[r2SCAN] La3Pd4Zn4 in Immm: G-modulus = 18.7 GPa, Young's modulus (Y) = 52.3 GPa, lateral contraction ratio ν = 0.40, calculated density = 8.14 g/cc, bulk modulus B = 85.5 GPa, universal anisotropy = 3.7